1. SrPdAuGe2 (space group F222): PBEsol+DMFT electronic heat capacity coefficient γ 5.215 mJ/(mol K²)
2. CrRh3 (space group Pm-3m), under biaxial strain of +2% in the (001) plane: PBEsol+DMFT electronic heat capacity coefficient γ 33.496 mJ/(mol K²)
3. MoNiB2 (space group P21/m): r²SCAN energy above hull 52 meV/atom, cohesive energy 6.03 eV/atom, states at Fermi level 0.25 per eV per atom, unenhanced Sommerfeld coefficient 2.36 mJ/(mol K²), density 7.98 g/cm³
4. ilmenite cadmium titanate (CdTiO3): r²SCAN isochoric heat capacity (50 K) 15.5 J/(mol K), isochoric heat capacity (100 K) 40.5 J/(mol K), isochoric heat capacity (200 K) 78.0 J/(mol K), isochoric heat capacity (298 K) 97.0 J/(mol K), isochoric heat capacity (600 K) 116.5 J/(mol K), isochoric heat capacity (1000 K) 121.5 J/(mol K); vs experimental value: CdTiO3 (phase not stated): heat capacity = 98.5 J/(mol K) (298 K)
5. DyCo3Si2 (space group Imma): a learned potential, harmonic, at constant volume, without any electrons' part, on a structure that the potential relaxed and DFT didn't harmonic heat capacity at 298 K by a learned potential 130.8 J/(mol K)
6. CrIrCo2 (space group Cmcm), (001) surface, 6.0 Å film: PBEsol+DMFT electronic heat capacity coefficient γ 22.436 mJ/(mol K²)
7. Ru3Al2Ge (space group Cmmm): r²SCAN energy above hull 0.0 meV/atom, cohesive energy 5.59 eV/atom, states at Fermi level 0.60 per eV per atom, unenhanced Sommerfeld coefficient 8.52 mJ/(mol K²), density 8.96 g/cm³
8. BaLa2Te3 (space group Immm): r²SCAN+rVV10 energy above hull 43 meV/atom, cohesive energy 4.92 eV/atom, states at Fermi level 0.52 per eV per atom, unenhanced Sommerfeld coefficient 7.38 mJ/(mol K²), density 6.10 g/cm³, formation energy with spin-orbit coupling -1.883 eV/atom
9. TaV (space group P63/mmc): r²SCAN energy above hull 23 meV/atom, cohesive energy 6.40 eV/atom, states at Fermi level 0.64 per eV per atom, unenhanced Sommerfeld coefficient 3.02 mJ/(mol K²), density 12.2 g/cm³, formation energy with spin-orbit coupling -0.090 eV/atom
10. NaSrPd4 (space group F-43m): r²SCAN energy above hull 0.0 meV/atom, cohesive energy 3.69 eV/atom, states at Fermi level 0.42 per eV per atom, unenhanced Sommerfeld coefficient 5.88 mJ/(mol K²), density 7.82 g/cm³
11. Mn2SiGe (space group P21), under biaxial strain of +1.6% in the (001) plane, other dimensions fixed: PBEsol+DMFT electronic heat capacity coefficient γ 30.524 mJ/(mol K²)
12. TiW2 (space group Fd-3m): PBEsol+DMFT electronic heat capacity coefficient γ 3.240 mJ/(mol K²)